[r²SCAN] LaFeSi2 (No. 62): PDOS(E_F) of lanthanum 5d orbitals per eV per atom of La = 0.41, PDOS(E_F) of lanthanum 4f orbitals per eV per atom of La = 0.075, PDOS(E_F) of iron 3d orbitals per eV per atom of Fe = 0.94, PDOS(E_F) of silicon 3p orbitals per eV per atom of Si = 0.17
[r²SCAN+U] PbCdMnF6 (No. 163): magnitude of the Mn quadrupole coupling constant = 11.9 MHz, highest pure quadrupole resonance frequency of manganese = 3.56 MHz, principal EFG component V_zz at the F site = -5.51 ×10²¹ V/m², F-site field-gradient asymmetry parameter = 0.26